Q: What does DD-RSH-CAM with spin-orbit coupling give for hexagonal bismuth oxide (P6₂)?
A: The calculated E_g^dir − E_g (DD-RSH-CAM) is 0.10 eV.

Q: What does DD-RSH-CAM with spin-orbit coupling give for lapieite (NiCuSbS₃)?
A: The calculated E_g^dir − E_g (DD-RSH-CAM) is 0.12 eV.

Task: estimate the DD-RSH-CAM with spin-orbit coupling result for perovskite lanthanum tungsten nitride.
Answer: calculated E_g^dir − E_g (DD-RSH-CAM) 0.26 eV

Q: What does DD-RSH-CAM with spin-orbit coupling give for Mg4CdTe5 (P3m1)?
A: The calculated E_g^dir − E_g (DD-RSH-CAM) is 0.00 eV.

Task: estimate the DD-RSH-CAM with spin-orbit coupling result for BaThN2 (P63/mmc).
Answer: calculated E_g^dir − E_g (DD-RSH-CAM) 0.04 eV